Computed values

chalcopyrite GaAlAs2 by HSE06 with spin–orbit coupling => undoped Seebeck coefficient (a, 900 K) -263 μV/K, undoped Seebeck coefficient (c, 900 K) -245 μV/K